Simulation summary

When Zn2NBr in Pna21 is calculated with r²SCAN+rVV10, for one domain at 0 K, the unsigned longitudinal piezoelectric modulus d in the c direction is 3.6 pC/N.
We ran r²SCAN+rVV10, for one domain at 0 K on Cs2LiSbS4 in I-42m and found that its unsigned longitudinal piezoelectric modulus d in the c direction is 0.0 pC/N.
We ran r²SCAN, for one domain at 0 K on Ca4SbAsO in I4mm and found that its unsigned longitudinal piezoelectric modulus d in the c direction is 11.3 pC/N.
When Ac2Ge3O9 in I23 is calculated with r²SCAN, for one domain at 0 K, the unsigned longitudinal piezoelectric modulus d in the c direction is 0.0 pC/N.